Computed values

- tetragonal Zr2PtNiGe2 (zirconium platinum nickel germanide) [P-4m2]: PET-OMat-S (machine-learned potential) unit cell volume (6 atoms) 110.8 Å³
- rock-salt CdSe: r2SCAN cell volume V (Z = 4) 184.3 Å³
- BaHfS3 [P3m1]: PBEsol unit cell volume (Z = 1) 122.2 Å³, volume per atom 24.43 Å³
- monoclinic Ag2La2CaSrTe6 [Pm]: PET-OMat-S+D3(BJ) (machine-learned potential) conventional cell volume 373.6 Å³, number of formula units Z 1, volume per atom 31.13 Å³
- tetragonal intermetallic Al3Zr [P4/mmm]: LDA conventional cell volume (4 atoms) 69.22 Å³, volume per atom 17.30 Å³
- triclinic CoMo3S4 (cobalt molybdenum sulfide) [P-1]: PBEsol unit cell volume 254.1 Å³, number of formula units Z 2, volume per atom 15.88 Å³
- trigonal Ga2PAs [P3m1]: PBEsol cell volume 85.29 Å³, number of formula units Z 1
- monoclinic Zr6AlSb (zirconium aluminum antimonide) [C2/m]: PBEsol unit cell volume (16 atoms) 337.5 Å³
- monoclinic CuZnInSe3 (copper zinc indium selenide) [Cm]: MACE-MPA-0 (machine-learned potential) unit-cell volume 596.1 Å³, number of formula units Z 4
- orthorhombic intermetallic W2CoPt [Pmm2]: PBEsol unit-cell volume (4 atoms) 56.05 Å³
- tetragonal TiTaC2 (titanium tantalum carbide) [P4/mmm]: r2SCAN cell volume (4 atoms) 42.78 Å³
- wurtzite GaP [P63mc]: PET-OMAD-S (machine-learned potential) conventional cell volume 80.42 Å³, number of atoms in the cell 4
- perovskite KCoF3 [Pm-3m]: PBEsol, at 300 K with vibrations, on the crystal relaxed again in that unit cell volume 66.80 Å³, number of atoms in the cell 5
- SnSi4CGe4 [Imm2]: PBE unit cell volume (Z = 2) 412.7 Å³
- orthorhombic BaSnO2 (barium tin oxide) [Cmc21]: rVV10 cell volume 315.4 Å³, number of formula units Z 4, volume per atom 19.71 Å³
- SnTi2C MAX phase: PET-MAD-S 1.6 (machine-learned potential) volume of the unit cell 119.8 Å³, number of atoms in the cell 8
- hexagonal CoO2H [P63/mmc]: r²SCAN+rVV10 volume of the unit cell 60.08 Å³, number of atoms in the cell 8
- monoclinic Ti3CO [C2/c]: r2SCAN volume of the conventional unit cell (40 atoms) 466.8 Å³
- monoclinic Sr2IrO5 (strontium iridium oxide) [P21/c]: r2SCAN unit cell volume 871.0 Å³, number of atoms in the cell 64
- orthorhombic NiCu2SiS4 [Fmm2]: r2SCAN volume of the conventional unit cell (Z = 4) 556.5 Å³, volume per atom 17.39 Å³
- cubic Sn3MgSbTe3 [Pm-3m]: r2SCAN cell volume V 238.6 Å³, number of atoms in the cell 8
- alpha-BeSO4: optB86b-vdW unit cell volume (12 atoms) 137.8 Å³, volume per atom 11.48 Å³
- CsI [Fm-3m]: LDA cell volume V 415.9 Å³, number of formula units Z 4
- orthorhombic intermetallic Sc5ZrRu6 [Immm]: r2SCAN unit cell volume 394.4 Å³, number of formula units Z 2, volume per atom 16.43 Å³
- chalcopyrite AlCuSe2: PBE cell volume V 360.1 Å³, number of formula units Z 4, volume per atom 22.50 Å³
- hexagonal Zr4P3Te [P63/mmc]: r2SCAN unit cell volume 319.8 Å³, number of atoms in the cell 16
- tetragonal Nb3O7 (niobium oxide) [I-4m2]: PBEsol cell volume V 270.8 Å³, number of formula units Z 2
- orthorhombic intermetallic Mo2W2PdPt7 [Pmm2]: r2SCAN cell volume V 181.8 Å³, number of formula units Z 1
- Ac2Hf3O9 [Imm2]: r2SCAN unit cell volume 831.0 Å³, number of formula units Z 4, volume per atom 14.84 Å³
- tetragonal SnHg2SiAs4 [I-4]: PBEsol conventional cell volume 414.7 Å³, number of formula units Z 2
- tetragonal intermetallic CaMgIn [P4/nmm]: PET-OMAD-S (machine-learned potential) cell volume V (Z = 2) 162.8 Å³, volume per atom 27.14 Å³
- hexagonal La2O2S [P-3m1]: r2SCAN cell volume 99.01 Å³, number of atoms in the cell 5